Computed values

Within DFT-r2SCAN, YAg₂InO₄ (space group #164) (at 600 K) is found to have a cubic anharmonic force as a percentage of the harmonic force at classical thermal displacements of 29, a four-phonon scattering as a percentage of all scattering of heat-carrying phonons of 25 and a coherence contribution to lattice thermal conductivity in percent of 5. Within r²SCAN+U, SmCrTeO₆ (space group #163) (at 600 K) is found to have a cubic anharmonic force as a percentage of the harmonic force at classical thermal displacements of 19, a four-phonon scattering as a percentage of all scattering of heat-carrying phonons of 8 and a coherence contribution to lattice thermal conductivity in percent of 10. Within DFT-r2SCAN, MgWO₄ (space group #60) (at 600 K) is found to have a cubic anharmonic force as a percentage of the harmonic force at classical thermal displacements of 20, a four-phonon scattering as a percentage of all scattering of heat-carrying phonons of 8 and a coherence contribution to lattice thermal conductivity in percent of 20. Within r²SCAN+rVV10, Ba6ZrS8 (space group Fm-3m) (at 600 K) is found to have a cubic anharmonic force as a percentage of the harmonic force at classical thermal displacements of 27, a four-phonon scattering as a percentage of all scattering of heat-carrying phonons of 9 and a coherence contribution to lattice thermal conductivity in percent of 14. ZrCoBi (space group #216) (at 600 K) was studied in DFT-r2SCAN, where its cubic anharmonic force as a percentage of the harmonic force at classical thermal displacements equals 18, its four-phonon scattering as a percentage of all scattering of heat-carrying phonons equals 8 and its coherence contribution to lattice thermal conductivity in percent equals 1. Within DFT-r2SCAN, SrGeO₃ (space group #15) (at 600 K) is found to have a cubic anharmonic force as a percentage of the harmonic force at classical thermal displacements of 23, a four-phonon scattering as a percentage of all scattering of heat-carrying phonons of 21 and a coherence contribution to lattice thermal conductivity in percent of 43. Within DFT-r2SCAN, AgAlCr₄Se₈ (space group #216) (at 300 K) is found to have a cubic anharmonic force as a percentage of the harmonic force at classical thermal displacements of 17, a four-phonon scattering as a percentage of all scattering of heat-carrying phonons of 7 and a coherence contribution to lattice thermal conductivity in percent of 3. Within r²SCAN+U, Mg₂MnO₄ (space group #65) (at 600 K) is found to have a cubic anharmonic force as a percentage of the harmonic force at classical thermal displacements of 19, a four-phonon scattering as a percentage of all scattering of heat-carrying phonons of 9 and a coherence contribution to lattice thermal conductivity in percent of 5. Within DFT-r2SCAN, Cu2SnSeS2 (space group Cmc21) (at 300 K) is found to have a cubic anharmonic force as a percentage of the harmonic force at classical thermal displacements of 24, a four-phonon scattering as a percentage of all scattering of heat-carrying phonons of 18 and a coherence contribution to lattice thermal conductivity in percent of 3. Within DFT-r2SCAN, CdCN₂ (space group #166) (at 300 K) is found to have a cubic anharmonic force as a percentage of the harmonic force at classical thermal displacements of 17, a four-phonon scattering as a percentage of all scattering of heat-carrying phonons of 23 and a coherence contribution to lattice thermal conductivity in percent of 8. Within DFT-r2SCAN, Sr₃Al₂N₄ (space group #52) (at 600 K) is found to have a cubic anharmonic force as a percentage of the harmonic force at classical thermal displacements of 20, a four-phonon scattering as a percentage of all scattering of heat-carrying phonons of 11 and a coherence contribution to lattice thermal conductivity in percent of 31. Within DFT-r2SCAN, YScOSe₂ (space group #129) (at 300 K) is found to have a cubic anharmonic force as a percentage of the harmonic force at classical thermal displacements of 17, a four-phonon scattering as a percentage of all scattering of heat-carrying phonons of 12 and a coherence contribution to lattice thermal conductivity in percent of 3. Ga2SiTe (space group I-42d) (at 300 K) was studied in r²SCAN+rVV10, where its cubic anharmonic force as a percentage of the harmonic force at classical thermal displacements equals 17, its four-phonon scattering as a percentage of all scattering of heat-carrying phonons equals 10 and its coherence contribution to lattice thermal conductivity in percent equals 1. ilmenite-type MnSnO₃ (at 600 K) was studied in r²SCAN+U, where its cubic anharmonic force as a percentage of the harmonic force at classical thermal displacements equals 21, its four-phonon scattering as a percentage of all scattering of heat-carrying phonons equals 14 and its coherence contribution to lattice thermal conductivity in percent equals 12. orthorhombic WTe₂ (at 300 K) was studied in r²SCAN+rVV10, where its cubic anharmonic force as a percentage of the harmonic force at classical thermal displacements equals 15, its four-phonon scattering as a percentage of all scattering of heat-carrying phonons equals 2 and its coherence contribution to lattice thermal conductivity in percent equals 0.00. Rb₂CaEuSb₂ (space group #115) (at 300 K) was studied in r²SCAN+rVV10, where its cubic anharmonic force as a percentage of the harmonic force at classical thermal displacements equals 22, its four-phonon scattering as a percentage of all scattering of heat-carrying phonons equals 18 and its coherence contribution to lattice thermal conductivity in percent equals 5. Ga2AlAsTe3 (space group Cm) (at 600 K) was studied in r²SCAN+rVV10, where its cubic anharmonic force as a percentage of the harmonic force at classical thermal displacements equals 25, its four-phonon scattering as a percentage of all scattering of heat-carrying phonons equals 20 and its coherence contribution to lattice thermal conductivity in percent equals 2. Within DFT-r2SCAN, Zn2AlO2N (space group Cmc21) (at 300 K) is found to have a cubic anharmonic force as a percentage of the harmonic force at classical thermal displacements of 17, a four-phonon scattering as a percentage of all scattering of heat-carrying phonons of 7 and a coherence contribution to lattice thermal conductivity in percent of 1. Within DFT-r2SCAN, AgAuF4 (space group I4/mcm) (at 300 K) is found to have a cubic anharmonic force as a percentage of the harmonic force at classical thermal displacements of 20, a four-phonon scattering as a percentage of all scattering of heat-carrying phonons of 20 and a coherence contribution to lattice thermal conductivity in percent of 19. Y₂O₃ (space group #167) (at 600 K) was studied in DFT-r2SCAN, where its cubic anharmonic force as a percentage of the harmonic force at classical thermal displacements equals 21, its four-phonon scattering as a percentage of all scattering of heat-carrying phonons equals 6 and its coherence contribution to lattice thermal conductivity in percent equals 8. Within DFT-r2SCAN, Ba2MoO5 (space group Pna21) (at 600 K) is found to have a cubic anharmonic force as a percentage of the harmonic force at classical thermal displacements of 22, a four-phonon scattering as a percentage of all scattering of heat-carrying phonons of 13 and a coherence contribution to lattice thermal conductivity in percent of 52. Within DFT-r2SCAN, CsMgH3 (space group R-3m) (at 300 K) is found to have a cubic anharmonic force as a percentage of the harmonic force at classical thermal displacements of 22, a four-phonon scattering as a percentage of all scattering of heat-carrying phonons of 9 and a coherence contribution to lattice thermal conductivity in percent of 4. CsFeMo₂O₈ (space group #147) (at 300 K) was studied in r²SCAN+U, where its cubic anharmonic force as a percentage of the harmonic force at classical thermal displacements equals 15. quartz (SiO₂) (space group #154) (at 300 K) was studied in DFT-r2SCAN, where its cubic anharmonic force as a percentage of the harmonic force at classical thermal displacements equals 12, its four-phonon scattering as a percentage of all scattering of heat-carrying phonons equals 26 and its coherence contribution to lattice thermal conductivity in percent equals 6. RhTeCl (space group C2/m) (at 300 K) was studied in r²SCAN+rVV10, where its cubic anharmonic force as a percentage of the harmonic force at classical thermal displacements equals 17, its four-phonon scattering as a percentage of all scattering of heat-carrying phonons equals 4 and its coherence contribution to lattice thermal conductivity in percent equals 1. Within r²SCAN+U, Ba4FeTaO8 (space group Cmmm) (at 300 K) is found to have a cubic anharmonic force as a percentage of the harmonic force at classical thermal displacements of 15, a four-phonon scattering as a percentage of all scattering of heat-carrying phonons of 6 and a coherence contribution to lattice thermal conductivity in percent of 8. Within r²SCAN+rVV10, Rb₂NaAlAs₂ (space group #72) (at 300 K) is found to have a cubic anharmonic force as a percentage of the harmonic force at classical thermal displacements of 23, a four-phonon scattering as a percentage of all scattering of heat-carrying phonons of 8 and a coherence contribution to lattice thermal conductivity in percent of 4. BaSr2CrO5 (space group I4/mcm) (at 300 K) was studied in r²SCAN+U, where its cubic anharmonic force as a percentage of the harmonic force at classical thermal displacements equals 17, its four-phonon scattering as a percentage of all scattering of heat-carrying phonons equals 18 and its coherence contribution to lattice thermal conductivity in percent equals 28. Within DFT-r2SCAN, Ru₂Si (space group #62) (at 300 K) is found to have a cubic anharmonic force as a percentage of the harmonic force at classical thermal displacements of 15, a four-phonon scattering as a percentage of all scattering of heat-carrying phonons of 5 and a coherence contribution to lattice thermal conductivity in percent of 3. CuSe₂O₅ (space group #15) (at 300 K) was studied in r²SCAN+rVV10, where its cubic anharmonic force as a percentage of the harmonic force at classical thermal displacements equals 15, its four-phonon scattering as a percentage of all scattering of heat-carrying phonons equals 20 and its coherence contribution to lattice thermal conductivity in percent equals 14. MgIn₂Se₄ (space group #166) (at 300 K) was studied in r²SCAN+rVV10, where its cubic anharmonic force as a percentage of the harmonic force at classical thermal displacements equals 20, its four-phonon scattering as a percentage of all scattering of heat-carrying phonons equals 15 and its coherence contribution to lattice thermal conductivity in percent equals 2. Within DFT-r2SCAN, K2Sn(OH)6 (space group R-3) (at 300 K) is found to have a cubic anharmonic force as a percentage of the harmonic force at classical thermal displacements of 21.